We ran DFT-HSE06 on Nb5Ag (Cmmm) and found that its conventional cell volume (12 atoms) is 213.1 Å³.
We ran MACE-MPA-0+D3(BJ) (machine-learned potential) on Sr3CdNb2O9 (P-3m1) and found that its conventional cell volume is 214.3 Å³ and its number of formula units Z is 1.